Calculated properties

Calculations on Y6IrCu5 (Cmmm) with r2SCAN yield a distance to the convex hull of 21 meV atom⁻¹, an E_coh of 4.63 eV/atom, a total DOS at the Fermi energy of 0.64 per eV per atom, a Sommerfeld constant without mass enhancement of 18.1 mJ/(mol K²), a crystal density of 7.00 g/cm3 and a heat of formation with spin-orbit effects included of -0.349 eV/atom.